First-principles data

Formula  Space group  Case  Theory  Surface energy [J m⁻²]
NbMo3  Fm-3m  (110) surface  r2SCAN+rVV10  3.3